First-principles data

r2SCAN run on As6O13 (space group P2_1/m) finished: calculated band gap = 1.8 eV